Computed values

With HSE06, we obtain for tetragonal LaNi₂GeP [P4/nmm, tetragonal] a calculated energy band gap of 0.00 eV.
With r²SCAN+rVV10, we obtain for glassy Al₀.₅₉Ti₀.₂₉Zr₀.₁₂O₁.₇₁ (remark: a learned potential made the glass) an average Z*(Al) of 3.03 e, an average Z*(O) of -2.15 e, an average Z*(Ti) of 4.49 e and an average Z*(Zr) of 4.89 e.
With r²SCAN + SOC, we obtain for hole carriers in orthorhombic Nb₂C [Pnma, orthorhombic] (remark: The undoped crystal's own electrons and holes change the coefficient by 10 μV/K or more up to 10²¹ per cm³ at 300 K, up to 10²¹ at 600 K and up to 10²¹ at 900 K, and the second set's often at heavier doping and lower temperature too. Those values, of which some even have their sign reversed, hang on the overlap, and on giving electrons and holes the same relaxation time. r2SCAN can close a real gap) a S at carrier concentration 1e+18 cm⁻³ and T = 300 K of -29 μV/K, a S at carrier concentration 1e+19 cm⁻³ and T = 300 K of -29 μV/K, a S at carrier concentration 1e+20 cm⁻³ and T = 300 K of -28 μV/K and a S at carrier concentration 1e+21 cm⁻³ and T = 300 K of -23 μV/K.
With PBEsol, we obtain for monoclinic Na₂H₂S [C2/c, monoclinic] an εs of 8.3.
With r²SCAN, we obtain for cubic Cr₆RuSi [Pm3̄, cubic] an average net Bader charge per Cr atom of 0.40 e, an average net Bader charge per Ru atom of -1.42 e and an average net Bader charge per Si atom of -1.00 e.
Calculations on the (112) surface of Tb4Hf3O12 [P-1] with r²SCAN yield a surface energy of 0.98 J/m^2.
Calculations on tetragonal AgHg₂AlO₄ [I4̄2m, tetragonal] with LDA yield a formation energy from the elements of -1.45 eV per atom.
Calculations on monoclinic SrW₂O₆ [C2/m, monoclinic] with HSE06 yield a clamped-ion dielectric permittivity ε(∞) of 4.29, an index of refraction (n) of 2.07, an optical birefringence of 0.553, a R (below Eg) of 0.122 and an optical polarizability of 16.2 Å³ per formula unit.
Calculations on monocelsian (BaAl₂Si₂O₈) with r²SCAN yield a stiffness matrix element C46 of -3.9 GPa.
Calculations on the junction between K₀.₅Na₀.₅NbO₃ and K₀.₅Ag₀.₅NbO₃ on SrTiO₃(001) with a dielectric-dependent hybrid + SOC yield an Ev(first layer) - Ev(second layer) of -0.476 eV, a calculated band gap of the first layer of 3.110 eV and a calculated band gap of the second layer of 2.588 eV.
Calculations on a Co₂MnSi(110)/potassium selenide (110) stack with r²SCAN+rVV10 (remark: this method failed a lab check: work of separation) yield an ideal work of separation of 0.90 J/m^2.
Calculations on rhombohedral Ti₂SnC [R3m, rhombohedral] with PET-OMat-S (machine-learned potential) yield a lowest optical phonon frequency at Γ (imaginary shown as negative) of 103.1 1/cm.
With r²SCAN with HSE06 band edges, we obtain for Pt7Cu on ZnTe(110) (remark: this method failed its lab check) an n-type barrier height of 0.95 eV and a p-type barrier height of 1.01 eV.
Calculations on rhombohedral Ti₈C₃ON₄ [R3̄m, rhombohedral] with r²SCAN yield an interband imaginary permittivity ε″ at 3 eV of 8.3 and an interband imaginary permittivity ε″ at 5 eV of 8.6.
With r²SCAN+U, we obtain for K2CoF6 [Fm-3m] a Pugh's ductility index (B/G) of 2.10, a longitudinal sound velocity of 3.57 km s⁻¹, a transverse acoustic velocity of 1.93 km s⁻¹, a Debye sound velocity vD of 2.15 km s⁻¹, a T_Debye of 262 K and a κph,min of 0.69 W/mK.
With r²SCAN, we obtain for α-Dy₂S₃ (remark: 4f levels left out) an energy above the ground-state hull of 7 meV atom⁻¹ and a density of 6.52 g/cm^3. Measurements on it find a density of 6.55 g/cm³ (orthorhombic).
Calculations on the (100) facet of orthorhombic NiNb₂O₆ [Pbcn, orthorhombic] (terminated by a half-occupied layer of Ni over O, from the bulk band edges) with HSE06 yield a surface ionization potential (IP) of 6.57 eV.
Calculations on monoclinic C₁₂H₈Cl₂N₄Ni [P2₁/c, monoclinic] with r²SCAN+rVV10 yield a H 1s orbital occupancy per atom of 0.7, a centroid of the occupied H 1s PDOS (E_VBM = 0) of -6.45 eV, a Cl 3p orbital occupancy per atom of 5.6 and a centroid of the occupied Cl 3p PDOS (E_VBM = 0) of -2.19 eV.
With r²SCAN with HSE06 band edges, we obtain for copper replacing titanium (Cu_Ti) in tetragonal perovskite BaTiO₃ (remark: further charges may be stable; By its imaginary polar vibration the perfect crystal would distort at 0 K, and these numbers are for the undistorted form) an unpaired-electron count n_unp at a net charge of -1 of 2, an unpaired-electron count n_unp at a net charge of -2 of 1 and an unpaired-electron count n_unp at a net charge of -3 of 0.00.
With rSCAN, we obtain for TaPdRhAl [I4/mmm] a formation energy from the elements of -0.73 eV per atom.
Calculations on trigonal YAgSe₂ [P3m1, trigonal] with r²SCAN+rVV10 yield a stiffness matrix element C11 of 94.7 GPa, a stiffness matrix element C12 of 45.3 GPa, a stiffness matrix element C13 of 44.7 GPa, a stiffness matrix element C33 of 84.7 GPa, a stiffness matrix element C44 of 3.3 GPa and a stiffness matrix element C14 of -1.0 GPa.
With r²SCAN, we obtain for orthorhombic BaIrIn₂ [Cmcm, orthorhombic] a Drude plasma frequency in the a direction of 4.2 eV, a b-axis plasma energy of 2.6 eV and a c-axis plasma frequency of 4.0 eV.
With MS0, we obtain for cubic MoCo₂Al [Fm3̄m, cubic] (spins up-up-down-down) a net magnetization of 0.00 μB per atom.
With r²SCAN, we obtain for orthorhombic Sr₂PdGe [Amm2, orthorhombic] an interband imaginary permittivity ε″ at 0.5 eV of 9.9, an interband imaginary permittivity ε″ at 0.75 eV of 6.7, an interband imaginary permittivity ε″ at 1 eV of 7.3, an interband imaginary permittivity ε″ at 1.25 eV of 15, an interband imaginary permittivity ε″ at 1.5 eV of 20 and an interband imaginary permittivity ε″ at 2 eV of 12.